DFT results

| Compound | Symmetry | Theory | WGP extinction ratio at λ = 365 nm [dB] | Wire grid polariser transmission at 365 nm [%] |
|---|---|---|---|---|
| γ-SrRh2As2 | - | Meep, on r2SCAN | 21.1 | 65 |
| orthorhombic Sr2AuSi3 | No. 51 | Meep, on r2SCAN | 29.0 | 65 |
| 4Hc-tantalum(IV) selenide | - | Meep, on r2SCAN | 20.5 | 70 |